- Na3In2Sn in I41/amd: r²SCAN magnetization M 0.00 μ_B/atom
- FeCrF6 in R-3: r²SCAN+U magnetization M 0.25 μ_B/atom
- Fe9AlZn2 in P-3m1: r²SCAN magnetization M 1.89 μ_B/atom
- Y2FePtC in P4/mmm: r²SCAN magnetization M 0.00 μ_B/atom